First-principles data

| formula | symmetry | method | calculated band-gap energy [eV] |
|---|---|---|---|
| cubic CoMo7 | No. 229 | r2SCAN+rVV10 | 0.00 |